Ge₃O₄ (Pbam), at a temperature of 600 K by r2SCAN -> lattice thermal conductivity (a) 3.5 W/(m K), lattice thermal conductivity (b) 2.2 W/(m K), lattice thermal conductivity (c) 9.6 W/(m K)